| crystal | space group | method | result |
|---|---|---|---|
| GaSb3N3As | P3m1 | HSE12s | volume of the conventional unit cell (Z = 1) 163.6 Å³ |
| BaC2 | I-4m2 | r2SCAN | volume of the conventional unit cell (Z = 2) 161.6 Å³ |
| CuSnO2 | P4mm | PBE+D3(BJ) | volume of the conventional unit cell 60.45 Å³; number of formula units Z 1 |
| Au1 Cu1 Hf2 Si4 | P-4m2, no. 115 | PET-MAD-S 1.6 (machine-learned potential) | volume of the conventional unit cell (8 atoms) 127.1 Å³; volume per atom 15.88 Å³ |
| Hg1 Mg2 O5 Zn2 | R3m, no. 160 | CHGNet 0.3.0+D3(BJ) (machine-learned potential) | volume of the conventional unit cell (hexagonal axes) 394.6 Å³; number of formula units Z 3 |
| Cu1 Ga1 S1 Se1 | Cc, no. 9 | PBEsol | volume of the conventional unit cell (16 atoms) 316.7 Å³ |
| I2 Se1 Te1 Th1 | C2/m, no. 12 | vdW-DF3-opt2 | volume of the conventional unit cell 748.2 Å³; number of atoms in the cell 20 |
| BaAl2O4 | P6322 | r²SCAN+rVV10 | volume of the conventional unit cell (Z = 2) 206.4 Å³ |
| AgMnO4 | P21/c | r2SCAN | volume of the conventional unit cell 323.0 Å³; number of atoms in the cell 24; volume per atom 13.46 Å³ |
| 1T-tin diselenide | - | r²SCANh | volume of the conventional unit cell (3 atoms) 83.07 Å³ |
| As1 Cl2 P1 Sr4 | P2/m, no. 10 | r²SCAN+rVV10 | volume of the conventional unit cell (8 atoms) 240.6 Å³ |
| CrFeAs4 | P2/m | r2SCAN | volume of the conventional unit cell 98.70 Å³; number of atoms in the cell 6 |